Computed values

According to r2SCAN meta-GGA, Ni₂AgCuIn₂ intermetallic [P3m1] has a lattice constant a of 4.355 Å, a cell length c of 5.504 Å, a theoretical density of 9.523 g/cc, a mean nearest-neighbor separation of 2.614 Å, a minimum distance from Cu to its nearest neighbors of 2.546 Å and a longest center-to-vertex distance in the Cu coordination polyhedron of 3.217 Å.